According to DFT-r2SCAN, orthorhombic LaNi$_{2}$Ga [Pmma, #51] has an orbital-resolved DOS at E$_{F}$ for La 5d (eV⁻¹ per La atom) of 0.55, an orbital-resolved DOS at E$_{F}$ for La 4f (eV⁻¹ per La atom) of 0.066, an orbital-resolved DOS at E$_{F}$ for Ni 3d (eV⁻¹ per Ni atom) of 0.38, an orbital-resolved DOS at E$_{F}$ for Ga 4s (eV⁻¹ per Ga atom) of 0.029 and an orbital-resolved DOS at E$_{F}$ for Ga 4p (eV⁻¹ per Ga atom) of 0.32.
According to DFT-r2SCAN, Sm2Ru5Ga9 [I4/mmm] has a ρλ figure of merit along the worst transport axis of 44.6 ×10⁻¹⁶ Ω m².
According to r²SCAN+rVV10, orthorhombic Pb$_{4}$PoS$_{3}$ [Amm2, #38] has a CBM effective mass of 0.22 m₀.
Measurements on NH6AsO4 (I-42d) find a = 7.699 Å (298 K). According to HSE06+D3, NH6AsO4 [I-42d] has a lattice parameter a of 7.508 Å and a cell parameter along the c axis of 7.863 Å.
At the r²SCAN+U level, monoclinic NaCu$_{3}$F$_{7}$ [C2/c, #15] shows a magnetic moment of 0.00 μB per atom.
According to DFT-r2SCAN, Co3Ir [I4/mmm] has a CIE 1976 lightness of 83, a redness (a*) of -1, a CIELAB b* of 2 and a chroma C* of 3.
At the DFT-r2SCAN level, orthorhombic ThFe$_{5}$P$_{3}$ [Pnma, #62] shows an average QTAIM charge of Th of 1.75 e, an average QTAIM charge of Fe of 0.36 e and an average QTAIM charge of P of -1.18 e.
According to r²SCAN+U, Na4FeO3 [P21/c] has a magnetic moment of 0.00 μB per atom.